Calculated properties

According to SCAN+rVV10, CsN3 (space group R-3m) has a computed lowest direct bandgap of 4.473 eV. According to HSE06, ordered Ga0.25Al0.75Sb0.25As0.75 (space group R3m) has a computed lowest direct bandgap of 1.360 eV and a directionally averaged hole effective mass (harmonic mean) of 0.206 m₀.